Calculated properties

- tau-boride Co<sub>21</sub>Al<sub>2</sub>B<sub>6</sub>, dilute-limit Bi incorporation: DFT-r2SCAN solution enthalpy ΔH<sub>sol</sub> of bismuth 1.58 eV, bismuth solution energy E<sub>sol</sub> at saturation 1.58 eV, V(cell with one Bi solute) − V(pristine cell) 8.6 Å³
- orthorhombic Ti<sub>3</sub>GaC in Cmcm, dilute-limit Bi incorporation: DFT-r2SCAN solution enthalpy ΔH<sub>sol</sub> of bismuth -0.64 eV, bismuth solution energy E<sub>sol</sub> at saturation 0.04 eV, V(cell with one Bi solute) − V(pristine cell) 8.2 Å³